Crystal  Symmetry  Method  Result
monoclinic Cl5FrU  C2/m, no. 12  r²SCAN+U  volume of the unit cell 479.8 Å³; number of atoms in the cell 14
orthorhombic As5GeNi3  Pmn2_1, no. 31  r2SCAN  volume of the conventional unit cell (Z = 2) 291.1 Å³
tetragonal GeLu4SnTe2  I-4, no. 82  PBEsol  unit-cell volume 581.5 Å³; number of formula units Z 2
rhombohedral ILaS  R-3m, no. 166  r²SCAN+D3(BJ)  conventional cell volume (hexagonal axes) 633.6 Å³; number of formula units Z 6; volume per atom 35.20 Å³
cubic PdUZn4  F-43m, no. 216  r2SCAN  volume of the unit cell 403.6 Å³; number of formula units Z 4; volume per atom 16.82 Å³
monoclinic N3Ti2Zr4  Cm, no. 8  PBEsol  volume of the conventional unit cell (18 atoms) 258.3 Å³
triclinic Cl5Lu2STl  P-1, no. 2  PBE  unit cell volume (18 atoms) 598.3 Å³
β1-NiZn  P4/mmm  PBE  volume of the unit cell (2 atoms) 24.21 Å³; volume per atom 12.11 Å³
monoclinic Ge4HfMo  C2/m, no. 12  r2SCAN  volume of the conventional unit cell 196.8 Å³; number of atoms in the cell 12
tetragonal BiHf  P4/nmm, no. 129  r²SCAN+rVV10  unit cell volume (4 atoms) 104.4 Å³
rhombohedral AlB3PSb3  R3m, no. 160  MACE-MPA-0 (machine-learned potential)  unit-cell volume (hexagonal axes, 24 atoms) 451.1 Å³
orthorhombic B2Co3Mn  Fmm2, no. 42  r2SCAN  conventional cell volume 212.9 Å³; number of atoms in the cell 24
monoclinic Ge2HfO8Si  C2, no. 5  MACE-MPA-0 (machine-learned potential)  unit cell volume 433.9 Å³; number of atoms in the cell 24
CrB-type ScSi  Cmcm  HSE06  unit cell volume (8 atoms) 143.8 Å³
tetragonal Co2RuTa  P4/mmm, no. 123  PBE  cell volume (Z = 1) 51.95 Å³
orthorhombic Na3O4V  Pmn2_1, no. 31  r2SCAN  unit cell volume (Z = 2) 235.2 Å³
tetragonal Au4Ti3  I4/mmm, no. 139  r2SCAN  unit cell volume 235.8 Å³; number of formula units Z 2
orthorhombic AuCu7In  Imm2, no. 44  PET-MAD-S 1.6 (machine-learned potential)  unit-cell volume (Z = 2) 238.8 Å³
cubic Na3Se4V  I-43m, no. 217  r2SCAN  unit cell volume 395.5 Å³; number of atoms in the cell 16
monoclinic GeSiTa  C2/m, no. 12  SevenNet-l3i5 (machine-learned potential)  unit cell volume (Z = 4) 184.8 Å³; volume per atom 15.40 Å³
rhombohedral AgAl2Cu2  R-3m, no. 166  PBEsol  unit cell volume (hexagonal axes) 211.2 Å³; number of formula units Z 3
hexagonal CoSe  P6_3/mmc, no. 194  PET-OMat-S (machine-learned potential)  volume of the conventional unit cell 58.99 Å³; number of atoms in the cell 4
PaInPb2  P4/mmm  r2SCAN  unit cell volume 107.3 Å³; number of formula units Z 1
orthorhombic As3Rb2  Fmmm, no. 69  r²SCAN+rVV10  unit cell volume (Z = 8) 1379 Å³